DFT results

Compound & Space group & Theory & Energy above hull [meV/atom] & Cohesive energy [eV/atom] & States at Fermi level [per eV per atom] & Unenhanced Sommerfeld coefficient [mJ/(mol K²)] & Density [g/cm³] & Formation energy with spin-orbit coupling [eV/atom] \\
\hline
La$_5$Sn$_{13}$ & Immm, #71 & r²SCAN & 13 & 4.06 & 0.38 & 16.0 & 7.04 & -0.613 \\